Computed values

Calculations on SrMgAl2 (R3m) with SevenNet-l3i5 (machine-learned potential) yield a V/N of 26.9 Å^3/atom.
Calculations on half-Heusler RhScTe (+2.25% equibiaxial strain in (001)) with rev-vdW-DF2 yield a V/N of 21.6 Å^3/atom.